## La4SbAs2P (P2/m), Sb-121 Moessbauer spectrometry
r2SCAN+rVV10 results
Sb isomer shift relative to InSb: 0.97 mm/s
nuclear quadrupole coupling constant of antimony: 0.33 mm/s
principal component of the electric field gradient at the antimony site: -0.75 ×10²¹ V/m²
Sb quadrupolar asymmetry parameter η_Q: 0.69

## Ba2Ag2SbP (P-6m2), 121Sb Mössbauer spectrum
r2SCAN+rVV10 results
Sb isomer shift relative to InSb: 1.61 mm/s
nuclear quadrupole coupling constant of antimony: 4.17 mm/s
principal component of the electric field gradient at the antimony site: -9.52 ×10²¹ V/m²
Sb quadrupolar asymmetry parameter η_Q: 0.00

## Ti3Sb (Pmmn), 121Sb Mössbauer spectrum
r²SCAN results
Sb isomer shift relative to InSb: 2.81 mm/s
nuclear quadrupole coupling constant of antimony: -1.48 mm/s
principal component of the electric field gradient at the antimony site: 3.37 ×10²¹ V/m²
Sb quadrupolar asymmetry parameter η_Q: 0.16

## Y10Al3Sb3 (P-62m), 121Sb Mössbauer spectrum
r²SCAN results
Sb isomer shift relative to InSb: 1.54 mm/s
nuclear quadrupole coupling constant of antimony: -4.43 mm/s
principal component of the electric field gradient at the antimony site: 10.1 ×10²¹ V/m²
Sb quadrupolar asymmetry parameter η_Q: 0.26

## La7SbAs5 (Cmcm), Sb-121 Moessbauer spectrometry
r2SCAN+rVV10 results
Sb isomer shift relative to InSb: 1.12 mm/s

## AcCeSbO2 (I4mm), Sb-121 Moessbauer spectrometry
r²SCAN results
Sb isomer shift relative to InSb: 0.14 mm/s
nuclear quadrupole coupling constant of antimony: 9.30 mm/s
principal component of the electric field gradient at the antimony site: -21.2 ×10²¹ V/m²
Sb quadrupolar asymmetry parameter η_Q: 0.22

## Y4SbAs2Se (P2/m), 121Sb Mössbauer spectrum
r2SCAN+rVV10 results
Sb isomer shift relative to InSb: 1.59 mm/s
nuclear quadrupole coupling constant of antimony: -0.51 mm/s
principal component of the electric field gradient at the antimony site: 1.17 ×10²¹ V/m²
Sb quadrupolar asymmetry parameter η_Q: 0.08

## Ba6Sb2NSe (P21/c), Sb-121 Moessbauer spectrometry
r2SCAN+rVV10 results
Sb isomer shift relative to InSb: 1.00 mm/s
nuclear quadrupole coupling constant of antimony: 1.56 mm/s
principal component of the electric field gradient at the antimony site: -3.55 ×10²¹ V/m²
Sb quadrupolar asymmetry parameter η_Q: 0.51

## Bi3Mg6Sb (Cmc21), Sb-121 Moessbauer spectrometry
r2SCAN+rVV10 results
Sb isomer shift relative to InSb: 1.39 mm/s
nuclear quadrupole coupling constant of antimony: 3.33 mm/s
principal component of the electric field gradient at the antimony site: -7.60 ×10²¹ V/m²
Sb quadrupolar asymmetry parameter η_Q: 0.21